CdZn3S3Te [Cm], uniaxial ε_[100] = +3%, ε⊥ = 0 by DFT (PBEsol) -> E(ε) − E(0) 6.317 meV per atom, stress along the uniaxial loading direction (positive for tension) 2.937 GPa
Fe-Rh-Ir compound FeRh5Ir2 [I4/mmm] by r2SCAN meta-GGA -> electron occupation of the 3d subshell per iron atom 6.4, centre of gravity of the occupied Fe 3d states with respect to the Fermi energy -3.63 eV, electron occupation of the 4d subshell per rhodium atom 8.2, centre of gravity of the occupied Rh 4d states with respect to the Fermi energy -3.07 eV, electron occupation of the 5d subshell per iridium atom 7.8, centre of gravity of the occupied Ir 5d states with respect to the Fermi energy -3.79 eV
V5SiB2 [I4/mcm], (001) surface plane, outermost layer Si, subsurface 2 V by r2SCAN meta-GGA -> work function φ 5.03 eV
Fe-Ni compound FeNi2 [Immm] by r2SCAN meta-GGA -> incompressibility 203 GPa